First-principles data

Ag4InLi4 in P-3m1, no. 164, (10-11) surface / r²SCAN / surface energy: 0.8 J/m²
ZnTiN2 in Pna21, (010) surface / r²SCAN / surface energy: 1.8 J/m²
H3O3PdSr4 in I4mm, no. 107, (110) surface / r2SCAN+rVV10 / surface energy: 0.8 J/m²
Hf3ZnO in Cmcm, (010) surface / r²SCAN / surface energy: 1.6 J/m²